Calculated properties

According to PBEsol, NaBiSeTe (P3m1) has a unit cell volume of 141.0 Å³ and a number of atoms in the cell of 4.